Simulation summary

Crystal	Method	Valence band offset ΔEv (positive if lower in Si) [eV]	Conduction band offset ΔEc (positive if lower in Si) [eV]
I41/a BaMoO4(001) on Fd-3m Si(110), fit 2	r2SCAN+rVV10 with HSE06 band edges	-4.49	-0.0759